Al4InCuS8 (R3m, No. 160) was studied in DFT (r2SCAN), where its mean atomic volume equals 18.5 Å^3/atom.
Within r2SCAN+U, V3SrRb2F12 (C2/m, No. 12) is found to have a calculated minimum vertical gap between the valence and conduction bands of 0.30 eV.